compound, symmetry, case, functional, formation enthalpy [eV per atom], observed
K2Ga2O(BO3)2, P321, -, DFT (r2SCAN), -2.33, -
CoPdCu4Zn6, I4/mmm, -, DFT (r2SCAN), -0.13, -
ordered Pd2Ag2Al0.5Ga0.5, No. 65, -, hybrid DFT (HSE06), -0.54, -
Ga2SeS4, No. 12, -, r2SCAN+D3(BJ), -0.57, -
WAl6O12, No. 148, -, DFT (r2SCAN), -2.96, -
TaAl, P4/mmm, -, DFT (r2SCAN), -0.28, TaAl (phase not stated): formation enthalpy -19.2 kcal/mol (298 K)
Rh2RuCuTi8, No. 139, -, DFT-PBEsol, -0.47, -
BiSnPd, No. 216, -, r2SCAN+rVV10, -0.23, -
Al4CuPd3Ca2, No. 115, -, DFT (r2SCAN), -0.67, -
PtCs2As2S6, No. 147, -, r2SCAN+rVV10, -0.70, -
Al6Ir2CoNbTi2, No. 38, -, DFT (r2SCAN), -0.65, -
Ru4NiCu3Al8, Amm2, -, optPBE-vdW, -0.54, -
Ga2ZnNi3, No. 123, -, DFT (r2SCAN), -0.34, -
NiLuSiN, No. 129, -, DFT (r2SCAN), -1.20, -
simple hexagonal Sn, -, no spin, r2SCAN+U+rVV10, 0.08, "Sn (gray, Fd-3m): formation enthalpy -0.49 kcal/mol"
AuCdTi4, No. 123, 1 + 1 superlattice, DFT-PBEsol, -0.23, -